[DFT (r2SCAN)] double perovskite Sr₂GdSbO₆, 121Sb Mössbauer spectrum: δ(Sb) relative to InSb = 8.25 mm/s, Mössbauer quadrupole coupling of antimony = -0.41 mm/s, V_zz(Sb) = 0.92 ×10²¹ V/m², asymmetry parameter of the electric field gradient at Sb = 0.94